Calculated properties

H4MgRb2 [No. 62] by r²SCAN -> C_V,m at 50 K 46.9 J/(mol K), C_V,m at 100 K 72.1 J/(mol K), C_V,m at 200 K 99.4 J/(mol K), C_V,m at 298 K 117.6 J/(mol K), C_V,m at 600 K 148.4 J/(mol K), C_V,m at 1000 K 163.1 J/(mol K)